Task: estimate the PBEsol result for KLi2SbS4 (I-42m, #121).
Answer: directionally averaged hole effective mass (harmonic mean) 2.080 m₀, G_VRH 14.31 GPa, Hill-averaged Young's modulus 36.48 GPa, elastic stiffness constant C11 54.94 GPa and elastic stiffness constant C12 25.02 GPa